Computed values

With r²SCAN+rVV10, we obtain for rhombohedral BiAlO3(11-20) with a cubic strontium titanate (110) overlayer a shortest distance across of 1.90 Å. Calculations on trigonal Cs3F2Br (space group No. 164) ((10-10)-plane biaxial strain: -4.5%, cell clamped out of plane) with DFT (r2SCAN) yield a static dielectric constant of 6.3. With r²SCAN+SOC, we obtain for Cs2NaYI6 (space group Fm-3m) a valence spin splitting of 0.00 meV, a valence spin splitting coefficient α of 0.00 eV Å, a conduction split off energy of 0.062 eV, a conduction spin splitting of 0.00 meV and a conduction spin splitting coefficient α of 0.00 eV Å. With hybrid DFT (HSE06), we obtain for Gd_{Al} in amorphous AlO (atomic ratio Al:O = 40:60) (remark: this method failed its lab check; a learned potential made the glass; the carrier often lies away from the defect; often metastable) a standard deviation over sites of the transition level above valence band (0/-1) of 0.33 eV. Calculations on CaMgZnAs2 (space group P3m1) with DFT (r2SCAN) yield a calculated least direct gap of 1.23 eV. Calculations on PbN2Cl2 (space group C2/m) with r²SCAN+rVV10 yield a formation energy of -0.83 eV per atom. With DFT (r2SCAN), we obtain for a random alloy of Gd0.5Ho1.5Ti2O7 (space group Fd-3m) a mean nearest neighbour distances (Gd–O) of 2.43 Å and a mean nearest neighbour distances (Ho–O) of 2.39 Å. With HSE12s, we obtain for the (100) surface of Y5SnS4 (space group I4/m) (13.3 Å film) (remark: doubtful) a density of states within about 0.2 eV of the Fermi level of 0.422 states/eV per atom. Calculations on BaAu2O2 (space group I41/amd) with DFT (r2SCAN) yield a quadrupole coupling size (O) of 5.27 MHz and a highest NQR line (O) of 1.56 MHz. Calculations on tetragonal NiCaSi (space group No. 129) with DFT (r2SCAN) yield a formation energy of -0.58 eV per atom. Calculations on hexagonal HgP2 (space group No. 194) with rVV10 yield a lowest optical phonon at the zone centre (negative if imaginary) of 13.23 cm⁻¹. Calculations on the (11-20) surface of ZnInPS (space group R3m) with DFT (r2SCAN) yield a surface energy of 0.54 J/m². With DFT (r2SCAN), we obtain for tetragonal RhMnScSi2 (space group No. 119) an electrons per atom (filled shells, Sc 3d) of 1.9, a band centre from the Fermi level (filled shells, Sc 3d) of -2.17 eV, an electrons per atom (filled shells, Mn 3d) of 5.7, a band centre from the Fermi level (filled shells, Mn 3d) of -2.94 eV, an electrons per atom (filled shells, Rh 4d) of 8.4 and a band centre from the Fermi level (filled shells, Rh 4d) of -3.38 eV. Calculations on V_{O} in tetragonal YOF (space group No. 129) with r²SCAN with HSE06 band edges (remark: further charges may be stable) yield a transition level above valence band (+2/+1) of 4.11 eV, a transition level below conduction band (+2/+1) of 2.53 eV, a transition level above valence band (+1/0) of 4.60 eV, a transition level below conduction band (+1/0) of 2.03 eV, a transition level above valence band (0/-1) of 5.95 eV and a transition level below conduction band (0/-1) of 0.69 eV. Calculations on orthorhombic GeTe (space group No. 63) with r²SCAN+rVV10 yield a hole density of states mass of 0.52 m_e, an effective density of valence states at 300 K of 9.3e+18 per cm³ and a distance to the next valence band of 0.83 eV. With DFT (r2SCAN), we obtain for SrAl4O7 (space group C2/c) a band gap's slope at 300 K (by vibrations at a fixed lattice) of -1.02 meV/K, a band gap's zero point shift (by vibrations at a fixed lattice) of -708 meV and a band gap's shift at 300 K (by vibrations at a fixed lattice) of -882 meV.